{"formula": "C24H16", "sg": "P21", "case": "8 GPa", "xc": "non-SCC DFTB+LJ (tight binding)", "CBM effective mass [mₑ]": 5.10}
{"formula": "K2Sc2UTe6", "sg": "C2/m", "xc": "r2SCAN+rVV10", "CBM effective mass [mₑ]": 6.90}
{"formula": "Li2HPO3·H2O", "sg": "P21/c", "xc": "r2SCAN+rVV10", "CBM effective mass [mₑ]": 1.90}
{"formula": "InAlO3", "sg": "Pnma", "xc": "HSE06 with spin-orbit coupling where it matters, over all directions", "CBM effective mass [mₑ]": 0.35}
{"formula": "LiAlMo2O8", "sg": "P-1", "xc": "r²SCAN", "CBM effective mass [mₑ]": 10.00}
{"formula": "C7H4IN", "sg": "P21/c", "xc": "r2SCAN+rVV10", "CBM effective mass [mₑ]": 5.90}
{"formula": "C20H18F8I2N4O2", "sg": "P-1", "xc": "r2SCAN+rVV10", "CBM effective mass [mₑ]": 8.50}
{"formula": "ordered ScSb2O4Br0.5Cl0.5", "sg": "I4/mmm", "xc": "rSCAN", "CBM effective mass [mₑ]": 0.27}
{"formula": "Rb3AuO", "sg": "P63/mmc", "xc": "r2SCAN+rVV10", "CBM effective mass [mₑ]": 0.64}
{"formula": "Ra2RhNbO6", "sg": "Fm-3m", "xc": "r²SCAN", "CBM effective mass [mₑ]": 0.43}
{"formula": "AlRhSe3", "sg": "Pnma", "xc": "r²SCAN", "CBM effective mass [mₑ]": 1.00}
{"formula": "HgBeZn2S4", "sg": "R3m", "xc": "mTASK", "CBM effective mass [mₑ]": 0.30}